DFT results

formula	symmetry	case	experiment	theory	remark	result
Bi2 Ce1 Li3 Se6	No. 12	-	-	r2SCAN	-	magnetization 0.039 T
corundum-type V2O3	R-3c	-	Debye temperature 580 K	r²SCAN0	-	Debye temperature θ$_{D}$ 707 K
As2 Ba1 Ge1 O8	No. 12	at a temperature of 600 K	-	r2SCAN	-	κ$_{L}$ 1.5 W m-1 K-1; isotopically pure κ$_{ph}$ 1.5 W m-1 K-1; lattice thermal conductivity of a polycrystal with 100 nm grains 1.4 W m-1 K-1; phonon thermal diffusivity D$_{ph}$ 0.55 mm²/s; C$_{V}$/V 2.67 MJ/(m³ K); heat-capacity-weighted mean anharmonic linewidth relative to frequency (%) 7.2
Cd1 Cu2 Ge1 Se4	No. 7	electron transport	-	HSE06 with spin–orbit coupling	-	900 K Seebeck coefficient when doped to 1e+18 carriers per cubic centimeter -370 μV K⁻¹; 900 K Seebeck coefficient when doped to 1e+19 carriers per cubic centimeter -196 μV K⁻¹; 900 K Seebeck coefficient when doped to 1e+20 carriers per cubic centimeter -110 μV K⁻¹
BeZn3S4	I-42m	(100) surface, 7.8 Å film	-	r²SCAN+rVV10	-	surface formation energy 1.65 J/m2
Be1 La3 S7 Sb1	No. 173	-	-	r2SCAN	-	mean Bader atomic volume of lanthanum 21.6 Å3; mean Bader atomic volume of beryllium 2.1 Å3; mean Bader atomic volume of antimony 18.7 Å3; mean Bader atomic volume of sulfur 29.0 Å3
In1 O4 Os1	No. 13	-	-	r2SCAN	-	calculated density 8.65 g/cm³; formation energy with respect to competing phases 22 meV atom⁻¹; energy of cohesion 5.03 eV/atom
As(01$\bar{1}$2)/ML phosphorene contact	-	-	-	r²SCAN+rVV10	-	unrelaxed W$_{sep}$ 0.390 J/m2; sheet-to-surface distance 3.34 Å; contact work function 4.59 eV; vacuum-level shift ΔE$_{vac}$ upon sheet adsorption -0.0151 eV
Au2 Ca1 La3	No. 26	-	-	r2SCAN	-	CIELAB lightness L* 82; CIELAB a* (+ red, − green) -1; b* (CIELAB color) 7; CIELAB chroma C* 7
S8 Ti3 Zr1	No. 166	-	-	GFN1-xTB (tight binding)	-	lowest optical-branch frequency at the BZ center (negative for an imaginary mode) -82.44 cm^-1
amorphous 54.7SiO$_{2}$·40SrO·5.3B$_{2}$O$_{3}$	-	-	-	r2SCAN	a learned potential made the glass	static relative permittivity ε$_{r}$ 7.697
CaIn2As2	R-3m	electrons	-	HSE06 with spin–orbit coupling	-	maximum PF/τ at 300 K 5.3 ×10¹⁰ W/(m K² s); maximum PF/τ at 600 K 20 ×10¹⁰ W/(m K² s)
Be5 Sc1	No. 191	-	-	PBEsol+SOC	-	E$_{form}$ -0.20 eV/atom
Au1 Br3 Rb4	No. 65	in the unit cell of Cs$_{4}$AuBr$_{3}$	-	GAM	-	lowest optical-branch frequency at the BZ center (negative for an imaginary mode) 10.66 cm^-1
Au3 Ge5 P6	No. 217	temperature: 900, bands: hse06, carriers: electrons, doping: 19	-	AMSET without the carriers' screening of phonons (r²SCAN's bands fitted to HSE06's, with spin-orbit coupling)	-	μ$_{n}$ at 900 K from AMSET 288 cm2/V·s; μ$_{e}$ (AMSET, 900 K, second-best axis) 288 cm2/V·s; relative contribution of polar optical phonons to electron scattering in the pure crystal at 900 K 93 %; inverse electron lifetime due to polar phonons in the impurity-free crystal at 900 K 20.4 per ps; electron drift mobility μ computed using AMSET at a carrier density of 10¹⁹ cm⁻³ and 900 K 222 cm2/V·s; σ (AMSET, n$_{e}$ = 10¹⁹ cm⁻³, T = 900 K) 361 S/cm
Pd1 Si3 Sr1	No. 107	-	-	r²SCAN+SOC	-	theoretical band-gap energy 0.00 eV